According to rVV10, 1T-CrTe2 (remark: without LO-TO splitting) has a top zone-centre optical mode of 218 1/cm.